tetragonal AgI [P4/nmm] by r²SCAN+D4 => exfoliation energy 12.6 meV/Å²